Simulation summary

Task: estimate the r2SCAN shifted to the HSE06 gap result for Gd$_{2}$W$_{2}$O$_{9}$ (space group #2).
Answer: refractive index at long wavelengths 2.16, electronic permittivity 4.68, refractive index at 589 nm 2.22, birefringence at long wavelengths 0.162, birefringence at 589 nm 0.187 and Abbe number 29